DFT results

revPBE predicts that Na₂LiAsO₄ [P-6m2, No. 187] has a cell volume (Z = 1) of 103.5 Å³ and a volume per atom of 12.94 Å³.

r2SCAN+rVV10 predicts that Al4V2O9 [P-3c1] has a conventional cell volume of 270.3 Å³, a number of formula units Z of 2 and a volume per atom of 9.010 Å³.

HSE06+D3(BJ) gives Hf3ZrSe3Te5 [P3m1] a volume of the unit cell of 315.2 Å³, a number of atoms in the cell of 12 and a volume per atom of 26.27 Å³.

PBE gives YIr2Si2 [P4/nmm] a cell volume of 168.2 Å³ and a number of formula units Z of 2.

PBEsol predicts that SiGe [P3m1, No. 156] has a unit cell volume (6 atoms) of 128.7 Å³.

TM predicts that V₃Mo₃Sb₂ [R32, No. 155] has a unit cell volume (hexagonal axes, 24 atoms) of 371.2 Å³ and a volume per atom of 15.46 Å³.

r2SCAN+rVV10 gives Mn5PtAs2 [C2] a conventional cell volume of 494.1 Å³ and a number of atoms in the cell of 32.

PET-OMat-S (machine-learned potential) predicts that Ga₄AlPAs₄ [Imm2, No. 44] has a unit cell volume of 462.8 Å³, a number of atoms in the cell of 20 and a volume per atom of 23.14 Å³.

r2SCAN predicts that Sc₄Fe₂PdHg [R-3m, No. 166] has a volume of the unit cell (hexagonal axes, Z = 3) of 430.3 Å³ and a volume per atom of 17.93 Å³.

r2SCAN+D4 predicts that triclinic cupric tungstate has a unit cell volume of 131.9 Å³ and a number of formula units Z of 2.

SevenNet-l3i5 (machine-learned potential) predicts that Pb₂HgSnS₄ [Pmm2, No. 25] has a unit cell volume (Z = 1) of 201.8 Å³.

r2SCAN+U+rVV10 gives CaMn2O4 [Cmcm] a unit-cell volume (28 atoms) of 295.4 Å³.

PBEsol gives Al₅P₃As₂ [I-4m2, No. 119] a volume of the conventional unit cell (20 atoms) of 428.2 Å³.

LDA predicts that mitrofanovite Pt3Te4 [R-3m] has a conventional cell volume (hexagonal axes, Z = 3) of 482.8 Å³.

r2SCAN+rVV10 predicts that LaScO3 [P63/mmc] has a cell volume V of 149.6 Å³, a number of formula units Z of 2 and a volume per atom of 14.96 Å³.

r2SCAN+U gives Cu₂Th₂O₇ [Fd-3m, No. 227] a unit cell volume of 1122 Å³ and a number of atoms in the cell of 88.

TPSS predicts that Sr₂Rh₂GeSi [P4mm, No. 99] has a unit cell volume (6 atoms) of 142.0 Å³.

GFN1-xTB (tight binding) gives TiSi3C4 [R3m] a unit-cell volume (hexagonal axes) of 270.8 Å³ and a number of formula units Z of 3.

r2SCAN predicts that MgScAlS₄ [Imma, No. 74] has a volume of the unit cell of 559.7 Å³, a number of formula units Z of 4 and a volume per atom of 19.99 Å³.

PBEsol predicts that NaTi₂PbO₆ [C2/c, No. 15] has a conventional cell volume (40 atoms) of 600.2 Å³.

HSE06 gives ZnCrF6 [R-3] a unit cell volume (hexagonal axes, 24 atoms) of 308.7 Å³ and a volume per atom of 12.86 Å³.

LDA predicts that BPS₂O₂ [C2, No. 5] has a volume of the unit cell (12 atoms) of 172.2 Å³.

PET-OMat-S (machine-learned potential) predicts that K₂ThCl₄IBr [Cm, No. 8] has a cell volume V of 697.9 Å³ and a number of formula units Z of 2.

PBE predicts that InAlN₂ [P3m1, No. 156] has a volume of the unit cell of 52.91 Å³ and a number of atoms in the cell of 4.

r2SCAN gives K2BaCdBiSb [I212121] a unit cell volume of 972.7 Å³ and a number of formula units Z of 4.

PBEsol gives Ba₂TiSnO₆ [Fm-3m, No. 225] a unit cell volume (40 atoms) of 534.8 Å³ and a volume per atom of 13.37 Å³.

PBEsol predicts that Mg₂ScNbO₆ [P4/mmm, No. 123] has a unit cell volume of 123.8 Å³ and a number of formula units Z of 1.

spline MEAM (force field) gives β-elemental tantalum [P4₂/mnm, No. 136] a cell volume V (30 atoms) of 555.4 Å³ and a volume per atom of 18.51 Å³.

PET-MAD-S 1.6 (machine-learned potential) gives SnS2 [I-42d] (remark: doubtful: it relaxed to a cell whose proportions differ from the given one's by over 8%) a volume of the conventional unit cell (Z = 4) of 338.7 Å³.

r2SCAN+rVV10 predicts that Cs2NpBr2Cl4 [I4/mmm] has a volume of the conventional unit cell of 607.0 Å³ and a number of atoms in the cell of 18.

PBEsol predicts that BaCuSbSe₃ [P2₁/m, No. 11] has a unit cell volume (12 atoms) of 316.3 Å³.

r2SCAN+rVV10 gives scheelite-type yttrium vanadate a cell volume V (24 atoms) of 280.6 Å³ and a volume per atom of 11.69 Å³.